CuCo2O4 (I41/amd) / r2SCAN+U / cell volume V 258.2 Å³ / number of formula units Z 4
Pt₂NiRu₅ (I4/mmm) / r²SCAN / cell volume V (16 atoms) 217.9 Å³
Sc₈AsP₃Se₄ (R3̄m) / r2SCAN+SOC / cell volume V (hexagonal axes, Z = 3) 951.7 Å³
Zr₂Nb₂MoC₅ (R3̄m) / GGA-PBE / cell volume V (hexagonal axes) 352.4 Å³ / number of formula units Z 3
GaInAsSb (R3m) / PBE+D3 / cell volume V (hexagonal axes) 355.9 Å³ / number of formula units Z 3
CSi₃ (R3m) / MACE-MPA-0 (machine-learned potential) / cell volume V (hexagonal axes) 176.1 Å³ / number of formula units Z 3 / volume per atom 14.67 Å³
Nd₂Zn₃P₄ (P6₃/mmc) / r²SCAN / cell volume V 382.7 Å³ / number of atoms in the cell 18
Li3GaH6 (C2/m) / GGA-PBEsol / cell volume V (20 atoms) 166.3 Å³
GdPt₄In (F4̄3m) / GGA-PBEsol / cell volume V (24 atoms) 431.2 Å³ / volume per atom 17.97 Å³
Pt₂Te₃ (R3̄m) / LDA / cell volume V (hexagonal axes, Z = 6) 687.6 Å³
Pd3Pt2NiGe3 (Pm) / GGA-PBEsol / cell volume V (9 atoms) 129.6 Å³
Sr₄SSe₃ (P4/mmm) / BLYP / cell volume V 255.6 Å³ / number of formula units Z 1
Li2NiF5 (P-1) / r2SCAN+U / cell volume V (Z = 2) 165.1 Å³
NaAmNb₄O₁₂ (I4/mmm) / r²SCAN / cell volume V 484.9 Å³ / number of atoms in the cell 36 / volume per atom 13.47 Å³
MgInPTe (Pmn2₁) / HSEsol / cell volume V (Z = 2) 228.2 Å³
NaCu₂F₆ (Imma) / r²SCAN / cell volume V (Z = 4) 515.9 Å³
VAl₂Fe (I4/mmm) / SevenNet-0 (machine-learned potential) / cell volume V 106.1 Å³ / number of atoms in the cell 8 / volume per atom 13.27 Å³
CaMg₃C₆ (Pm) / PET-MAD-S 1.6 (machine-learned potential) / cell volume V (10 atoms) 136.6 Å³
Sr₂Pt₂GaSn₃ (P1) / PET-MAD-S 1.6 (machine-learned potential) / cell volume V 195.7 Å³ / number of atoms in the cell 8 / volume per atom 24.46 Å³
rock-salt TiN (Fm-3m) / r2SCAN+rVV10 / cell volume V (Z = 4) 75.81 Å³
Ni₃B (R3̄c) / SevenNet-0 (machine-learned potential) / cell volume V (hexagonal axes) 239.6 Å³ / number of formula units Z 6
D022 ZrAl₃ (I4/mmm) / LDA / cell volume V (8 atoms) 135.0 Å³
TaNb₂Mn₃ (P4/mmm) / HSE / cell volume V (6 atoms) 84.65 Å³
GaAl₄S₈ (F4̄3m) / r2SCAN+rVV10 / cell volume V (Z = 4) 956.8 Å³ / volume per atom 18.40 Å³